1. Nb2MoGa2 in P4/mbm: r²SCAN volume of the conventional unit cell 161.5 Å³, number of formula units Z 2, volume per atom 16.15 Å³
2. KZnP in P63/mmc: r²SCAN volume of the conventional unit cell 144.9 Å³, number of atoms in the cell 6, volume per atom 24.15 Å³
3. cubic In2CO in Fd-3m, no. 227: MACE-MPA-0 (machine-learned potential) volume of the conventional unit cell 898.2 Å³, number of formula units Z 16
4. hexagonal LaAg2 in P6/mmm, no. 191: PET-OMat-S (machine-learned potential) volume of the conventional unit cell 74.74 Å³, number of formula units Z 1
5. SiO2 in I-4m2: r²SCAN volume of the conventional unit cell (Z = 8) 381.6 Å³
6. monoclinic Ba2Mg2Ga in C2/c, no. 15: r²SCAN volume of the conventional unit cell (20 atoms) 687.0 Å³
7. hexagonal LaPt3In3 in P63/m, no. 176: r²SCAN volume of the conventional unit cell (Z = 2) 323.3 Å³
8. triclinic MgPtMoO6 in P-1, no. 2: r2SCAN+rVV10 volume of the conventional unit cell 769.7 Å³, number of formula units Z 8
9. orthorhombic MgCdPu2O8 in Cmmm, no. 65: r2SCAN+U volume of the conventional unit cell 314.4 Å³, number of formula units Z 2
10. SnCd2Se2Te in P3m1: LDA volume of the conventional unit cell (6 atoms) 147.5 Å³, volume per atom 24.59 Å³
11. orthorhombic ErWO4 in Cmmm, no. 65: HSE06 volume of the conventional unit cell 154.2 Å³, number of atoms in the cell 12
12. monoclinic chromium(II,III) fluoride in C2/c, no. 15: PBE volume of the conventional unit cell (28 atoms) 373.7 Å³
13. tetragonal SrTc2As2 in I4/mmm, no. 139: r²SCAN volume of the conventional unit cell (Z = 2) 206.0 Å³
14. α-tantalum hemicarbide in P-3m1, no. 164: PBEsol volume of the conventional unit cell (3 atoms) 40.83 Å³, volume per atom 13.61 Å³
15. HfTaB2 in Amm2: r²SCAN volume of the conventional unit cell 96.00 Å³, number of formula units Z 2, volume per atom 12.00 Å³
16. AlV2BO8 in I-4: r²SCAN volume of the conventional unit cell (48 atoms) 805.0 Å³, volume per atom 16.77 Å³